- amorphous CoB (atomic ratio Co:B = 76:24): r2SCAN (remark: a learned potential made the glass) S_vib(300 K) 2.93 k_B per atom, ZPE 50.7 meV/atom
- amorphous FeHfB (atomic ratio Fe:Hf:B = 61:19:20): r2SCAN (remark: a learned potential made the glass) S_vib(300 K) 3.33 k_B per atom, ZPE 45.2 meV/atom
- amorphous ZrWIr (atomic ratio Zr:W:Ir = 67:28:5): r2SCAN (remark: a learned potential made the glass; some cells are partly ordered) S_vib(300 K) 4.75 k_B per atom, ZPE 24.4 meV/atom
- amorphous Si–Bi–Pb–O (15.3 at.% Si, 12.9 at.% Bi, 11 at.% Pb and 60.9 at.% O): r2SCAN+rVV10 (remark: a learned potential made the glass) S_vib(300 K) 2.92 k_B per atom, ZPE 70.8 meV/atom
- amorphous GeSiAsSe (atomic ratio Ge:Si:As:Se = 9:10:27:54): r2SCAN+rVV10 (remark: a learned potential made the glass) S_vib(300 K) 4.59 k_B per atom, ZPE 31.4 meV/atom
- amorphous Sn–Al–Mg–O (23.4 at.% Sn, 9.4 at.% Al, 3.2 at.% Mg and 64 at.% O): r2SCAN+rVV10 (remark: a learned potential made the glass) S_vib(300 K) 2.12 k_B per atom, ZPE 74.3 meV/atom
- amorphous Ge30Se42Te28: r2SCAN+rVV10 (remark: a learned potential made the glass) S_vib(300 K) 5.17 k_B per atom, ZPE 25.1 meV/atom
- amorphous Pb–Ba–Bi–O (24.1 at.% Pb, 16.9 at.% Ba, 7.2 at.% Bi and 51.8 at.% O): r2SCAN+rVV10 (remark: a learned potential made the glass) S_vib(300 K) 4.15 k_B per atom, ZPE 39.9 meV/atom
- amorphous Ca7Ti3: r2SCAN (remark: a learned potential made the glass; the alloy has partly unmixed) S_vib(300 K) 4.76 k_B per atom, ZPE 24.8 meV/atom
- amorphous Zr–Ti–O (20 at.% Zr, 13.3 at.% Ti and 66.7 at.% O): r2SCAN+rVV10 (remark: a learned potential made the glass) S_vib(300 K) 2.15 k_B per atom, ZPE 71.3 meV/atom
- amorphous GeTeSe (atomic ratio Ge:Te:Se = 25:15:60): r2SCAN+rVV10 (remark: a learned potential made the glass) S_vib(300 K) 5.05 k_B per atom, ZPE 26.6 meV/atom
- amorphous AgSe (atomic ratio Ag:Se = 5:95): r2SCAN+rVV10 (remark: a learned potential made the glass) S_vib(300 K) 5.45 k_B per atom, ZPE 23.2 meV/atom
- amorphous Ge22Te78 oxide: r2SCAN+rVV10 (remark: a learned potential made the glass) S_vib(300 K) 2.74 k_B per atom, ZPE 65.3 meV/atom
- amorphous GaGeSe (atomic ratio Ga:Ge:Se = 15:20:65): r2SCAN+rVV10 (remark: a learned potential made the glass) S_vib(300 K) 4.69 k_B per atom, ZPE 28.6 meV/atom
- amorphous Ti22Te78 oxide: r2SCAN+rVV10 (remark: a learned potential made the glass) S_vib(300 K) 2.72 k_B per atom, ZPE 64.1 meV/atom
- amorphous BC (atomic ratio B:C = 15:85, density 3.274 g/cm³): r2SCAN+rVV10 (remark: a learned potential made the glass; the glass is under strong stress) S_vib(300 K) 0.453 k_B per atom, ZPE 168 meV/atom
- amorphous Sn–Zn–O (26.7 at.% Sn, 9.9 at.% Zn and 63.4 at.% O): r2SCAN+rVV10 (remark: a learned potential made the glass) S_vib(300 K) 2.45 k_B per atom, ZPE 66.6 meV/atom
- amorphous FeCoB (atomic ratio Fe:Co:B = 70:18:12): r2SCAN (remark: a learned potential made the glass) S_vib(300 K) 3.19 k_B per atom, ZPE 44.1 meV/atom
- amorphous NiWB (atomic ratio Ni:W:B = 50:17:33): r2SCAN (remark: a learned potential made the glass) S_vib(300 K) 2.90 k_B per atom, ZPE 55.1 meV/atom
- amorphous Sn56Ga23In21 oxide: r2SCAN+rVV10 (remark: a learned potential made the glass) S_vib(300 K) 2.41 k_B per atom, ZPE 67.9 meV/atom
- amorphous Al–Hf–Si–O (33.5 at.% Al, 2.7 at.% Hf, 2.7 at.% Si and 61.1 at.% O): r2SCAN+rVV10 (remark: a learned potential made the glass) S_vib(300 K) 1.61 k_B per atom, ZPE 90.6 meV/atom
- amorphous Si–B–Ca–O (25.2 at.% Si, 7.5 at.% B, 2.8 at.% Ca and 64.5 at.% O): r2SCAN+rVV10 (remark: a learned potential made the glass; the cells have voids) S_vib(300 K) 1.74 k_B per atom, ZPE 107 meV/atom
- amorphous Sn–Ga–Zn–Si–O (13.1 at.% Sn, 10.8 at.% Ga, 10 at.% Zn, 4.6 at.% Si and 61.5 at.% O): r2SCAN+rVV10 (remark: a learned potential made the glass) S_vib(300 K) 2.37 k_B per atom, ZPE 72.0 meV/atom
- amorphous Ba–Al–Hf–O (16.5 at.% Ba, 14.4 at.% Al, 10.3 at.% Hf and 58.8 at.% O): r2SCAN+rVV10 (remark: a learned potential made the glass) S_vib(300 K) 2.75 k_B per atom, ZPE 66.1 meV/atom